Computed values

Ni(111) on a CdF₂(111) substrate by r²SCAN+rVV10 with HSE06 band edges -> electron injection barrier 0.49 eV